Calculated properties

| Compound | Space group | Functional | Remark | Result |
|---|---|---|---|---|
| monoclinic CrFe₅Ni₆ | C2/m | DFT-PBEsol | doubtful | total spin moment 13.34 μB per formula unit |
| trigonal Si₂Sb₂Te | P3m1 | r²SCAN+rVV10 | - | total magnetic moment per formula unit 0.00 μB |